Calculated properties

r2SCAN+rVV10 run on CdBr2Cl3 (space group P-1) finished: unit cell volume (Z = 2) = 341.4 Å³
r2SCAN+rVV10 run on Na2B3O (space group #63) finished: unit cell volume = 273.1 Å³, number of formula units Z = 4, volume per atom = 11.38 Å³
r²SCAN run on double perovskite YBa2SbO6 finished: unit cell volume (Z = 4) = 600.0 Å³
HSE run on InTaF6 (space group #225) finished: unit cell volume (Z = 4) = 853.3 Å³
r²SCAN run on Nb4Ti (space group #12) finished: unit cell volume (Z = 2) = 178.2 Å³
r²SCAN run on EuBr2 (space group Fm-3m) finished: unit cell volume = 397.0 Å³, number of formula units Z = 4
r²SCAN run on NbVO4 (space group #13) finished: unit cell volume (Z = 2) = 130.4 Å³
r²SCAN run on Li2B2S5 (space group #63) finished: unit cell volume = 714.6 Å³, number of atoms in the cell = 36
r2SCAN+U run on Co3Mg2CuO8 (space group #160) finished: unit cell volume (hexagonal axes) = 402.8 Å³, number of formula units Z = 3, volume per atom = 9.590 Å³
MACE-MPA-0+D3(BJ) (machine-learned potential) run on rutile HfO2 (space group P42/mnm) finished: unit cell volume = 75.45 Å³, number of formula units Z = 2, volume per atom = 12.57 Å³
CHGNet 0.3.0 (machine-learned potential) run on AlMn (space group #221) finished: unit cell volume = 25.81 Å³, number of atoms in the cell = 2
r²SCAN run on BiMg15 (space group #187) finished: unit cell volume (Z = 1) = 368.0 Å³
rSCAN run on PbBaCl4 (space group #123) finished: unit cell volume (6 atoms) = 181.7 Å³
r2SCAN+rVV10 run on SnPdF8 (space group #12) finished: unit cell volume = 248.6 Å³, number of formula units Z = 2
r²SCAN run on Zr2Hf (space group #63) finished: unit cell volume (Z = 4) = 276.8 Å³
GGA-PBEsol run on IrSi (space group #14) finished: unit cell volume = 108.8 Å³, number of atoms in the cell = 8
r²SCAN run on Cu6Pt3NiSc6 (space group #174) finished: unit cell volume (16 atoms) = 268.2 Å³
DFT-LDA run on GaYF6 (space group #225) finished: unit cell volume = 514.9 Å³, number of formula units Z = 4
r2SCAN+rVV10 run on β-V2O5 finished: unit cell volume (14 atoms) = 156.0 Å³
r²SCAN run on InPdMg2 (space group #123) finished: unit cell volume = 75.96 Å³, number of atoms in the cell = 4
PET-OMat-S (machine-learned potential) run on HfVN2 (space group P-6m2) finished: unit cell volume = 40.76 Å³, number of atoms in the cell = 4
revPBE run on alpha-BiLi finished: unit cell volume = 49.82 Å³, number of atoms in the cell = 2, volume per atom = 24.91 Å³
PET-OMat-S (machine-learned potential) run on AuIr3 (space group #166) finished: unit cell volume (hexagonal axes) = 183.8 Å³, number of formula units Z = 3, volume per atom = 15.31 Å³
r²SCAN run on LiAgO (space group P-6m2) finished: unit cell volume (Z = 1) = 38.55 Å³